PBEsol run on NdCoGe2 [No. 63] (remark: another spin order may be lower) finished: magnetic moment = 3.23 μB per formula unit
r2SCAN run on SrB2C6 [P6/mmm] finished: net moment = 0.00 μB/formula unit
r2SCAN run on NaMnTe2 [No. 164] (remark: the magnetic order is undecided) finished: net magnetic moment = 4.0 μB/formula unit
r2SCAN run on Zr3Os3AlSi2 [P-62m] finished: magnetic moment per formula unit = 0.00 μB